First-principles data

When Sn3Ge2C (space group I-4m2) ([001] axis strained uniaxially by +2%) is calculated with HSE06 hybrid DFT, the lowest optical phonon at the zone centre (negative if imaginary) is 53.15 cm⁻¹.
We ran r2SCAN meta-GGA on Ba2PtAg (space group Amm2) and found that its unscreened plasma energy of free electrons is 3.69 eV, its least unscreened plasma energy over polarisations is 3.23 eV, its lowest plasmon is 5.90 eV, its plasmonic quality −ε1/ε2 at 633 nm is 0.02, its sunlight absorbed by an opaque piece is 55 % and its daylight through a 10 nm film is 42 %.
When Zn2Ge2As3P (space group C2) is calculated with HSE06 + SOC, the undoped conductivity over relaxation time (900 K) is 0.0019 ×10¹⁸ per Ω m s.
We ran r2SCAN meta-GGA on eta-AuSn4 (space group Ccce) ((001) plane strained biaxially by +0.8%) and found that its lowest optical phonon at the zone centre (negative if imaginary) is 32.19 cm⁻¹.
When MgPt3In2 (space group P-3m1) is calculated with r2SCAN meta-GGA, the formation energy is -0.64 eV per atom.
When tungsten replacing cadmium in zinc-blende CdTe (space group F-43m) is calculated with HSE06 hybrid DFT, the zero phonon line (electron capture at charge +2) is 0.86 eV, the relaxation energy (electron capture at charge +2) is 0.30 eV, the mean phonon energy (electron capture at charge +2) is 15 meV, the lower bound on the Huang Rhys factor (electron capture at charge +2) is 20.0, the classical barrier to nonradiative capture (electron capture at charge +2) is 0.25 eV and the emission peak if radiative (electron capture at charge +2) is 0.55 eV.
We ran r2SCAN meta-GGA on La2Mg15Ag2 (space group R-3m) and found that its colour CIELAB (L*) is 85, its colour CIELAB (a*) is 3, its colour CIELAB (b*) is 2 and its colour CIELAB (C*) is 4.
When Cs2SrSe2O8 (space group R-3m) is calculated with HSE06 hybrid DFT, the density is 4.454 g/cm³, the mean distance to the nearest neighbour is 1.902 Å, the lattice constant a is 5.926 Å, the lattice constant c is 23.52 Å and the mean distance from Cs to its 10 nearest neighbours is 3.222 Å.
We ran r2SCAN+rVV10 on Sr3Ga2Sb4 (space group C2/c) and found that its electrons per atom (filled shells, Ga 4s) is 1.1, its band centre from the valence band top (filled shells, Ga 4s) is -7.26 eV, its electrons per atom (filled shells, Ga 4p) is 2.1, its electrons per atom (filled shells, Sb 5s) is 1.6, its band centre from the valence band top (filled shells, Sb 5s) is -9.26 eV and its electrons per atom (filled shells, Sb 5p) is 4.2.
When CsSiS3 (space group P-1) ([100] axis strained uniaxially by +1.5%) is calculated with HSE06 hybrid DFT, the calculated band gap is 3.32 eV.
We ran r2SCAN+rVV10 on AuGaTe (space group P21/c) and found that its electron mass (along b) is 0.11 m_e, its electron mass (at 3° from a) is 0.12 m_e and its electron mass (at 3° from the normal to the ab plane) is 0.58 m_e.
We ran r2SCAN+rVV10 on C2H3CuN4S (space group P21/c) and found that its electron mass (along b) is 4.1 m_e and its electron mass (at 11° from c) is 22 m_e.
When Sc4IrPd3 (space group P4/mmm) is calculated with r2SCAN meta-GGA, the mean Bader charge (Sc) is 1.61 e, the mean Bader charge (Ir) is -1.84 e and the mean Bader charge (Pd) is -1.53 e.
We ran r2SCAN + SOC on Cu2HgGeTeSe3 (space group Cm) (remark: The undoped crystal's own electrons and holes change the coefficient by 10 μV/K or more up to 10¹⁹ per cm³ at 300 K, up to 10²⁰ at 600 K and up to 10²⁰ at 900 K, and the second set's often at heavier doping and lower temperature too. Those values, of which some even have their sign reversed, hang on the overlap, and on giving electrons and holes the same relaxation time. r2SCAN can close a real gap. HSE06 gives these bands a gap of 0.38 eV) and found that its undoped conductivity over relaxation time (third, 300 K) is 1.2 ×10¹⁸ per Ω m s, its undoped conductivity over relaxation time (third, 600 K) is 3.0 ×10¹⁸ per Ω m s and its undoped conductivity over relaxation time (third, 900 K) is 5.6 ×10¹⁸ per Ω m s.
We ran HSE06 hybrid DFT on Cs2GaScO4 (space group P2/m) and found that its lowest optical phonon at the zone centre (negative if imaginary) is 11.58 cm⁻¹.
When H vacancy in Pr2(HPO3)3·H2O (space group P21/c) (site 4e at 0.14 0.75 0.33) is calculated with r2SCAN with HSE06 band edges (remark: 4f levels left out), the transition level above valence band (+1/0) is 2.69 eV, the transition level below conduction band (+1/0) is 4.74 eV, the transition level above valence band (0/-1) is 3.95 eV and the transition level below conduction band (0/-1) is 3.48 eV.
When Ti8GaGe2 (space group C2/m) is calculated with r2SCAN meta-GGA, the largest spin moment within a sphere is 0.64 μB.
We ran r2SCAN meta-GGA on BaZr(BO3)2 (space group R-3) and found that its electron Frohlich coupling is 5.03, its electron polaron binding is 293 meV, its electron polaron mass is 6.6 m_e, its hole Frohlich coupling is 7.40 and its mean longitudinal polar phonon is 56 meV.
When Ag5Au4Sb (space group P-1) is calculated with r2SCAN meta-GGA, the volume is 18.1 Å³ per atom.
When K2Li2P2O7 (space group C2/c) is calculated with r2SCAN meta-GGA, the field gradient Vzz (K) is 1.99 ×10²¹ V/m², the field gradient's asymmetry (K) is 0.76, the quadrupole coupling size (K) is 2.91 MHz, the highest NQR line (K) is 1.59 MHz, the field gradient Vzz (Li) is -0.096 ×10²¹ V/m² and the field gradient's asymmetry (Li) is 0.16.
We ran r2SCAN+U on Fe3F8·2H2O (space group P-1) and found that its energy above hull is 0.0 meV/atom and its density is 3.19 g/cm³.
We ran r2SCAN meta-GGA on SrMg6Sn6 (space group Immm) and found that its reflectance (450 nm) is 67 %, its reflectance (550 nm) is 68 %, its reflectance (633 nm) is 64 % and its reflectance (650 nm) is 64 %.
We ran r2SCAN+rVV10 on MnGeTe4 (space group P2/m) and found that its volume is 27.4 Å³ per atom.
When a neutral selenium monovacancy in a sheet of ScSeCl (36-site supercell, all Δμ = 0 relative to the elemental phases) is calculated with r2SCAN meta-GGA, the formation energy is 4.22 eV.